Computed values

WC gives ordered Cd0.4Hg0.6Te [I-4m2] a unit cell volume of 705.4 Å³ and a number of atoms in the cell of 20. PET-OMat-S+D3(BJ) (machine-learned potential) gives Li2Al2S3Se [C2] a unit cell volume of 318.8 Å³ and a number of formula units Z of 2. TM predicts that TlZnInI2Br4 [C2] (remark: doubtful: the cell isn't fully relaxed) has a unit cell volume of 617.5 Å³ and a number of atoms in the cell of 18. PET-OMat-S (machine-learned potential) gives marcasite-type osmium diphosphide [Pnnm] a unit cell volume (Z = 2) of 89.73 Å³. PBEsol gives Cs2MoO2S2 [C2/c] a unit cell volume (28 atoms) of 787.0 Å³. PBEsol predicts that AlAu5P [P4/mmm] has a unit cell volume (7 atoms) of 119.9 Å³. PBEsol gives Y2CoWO6 [R-3] a unit cell volume (hexagonal axes) of 341.5 Å³, a number of formula units Z of 3 and a volume per atom of 11.38 Å³. PET-OMat-S+D3(BJ) (machine-learned potential) gives HfTiS4 [P2/m] a unit cell volume of 119.3 Å³, a number of formula units Z of 1 and a volume per atom of 19.89 Å³. LDA gives RbCdBiBr6 [P312] (remark: doubtful: it relaxed to a cell whose proportions differ from the given one's by over 8%) a unit cell volume (9 atoms) of 312.3 Å³. r²SCAN gives Ag4C2S3O3 [Pm] a unit cell volume (12 atoms) of 216.0 Å³. r2SCAN+D4+SOC predicts that Ga5In2As4Sb3 [R3m] has a unit cell volume (hexagonal axes) of 1121 Å³, a number of atoms in the cell of 42 and a volume per atom of 26.69 Å³. MS-PBEl predicts that V2GeN [P63/mmc] has a unit cell volume of 93.13 Å³ and a number of formula units Z of 2.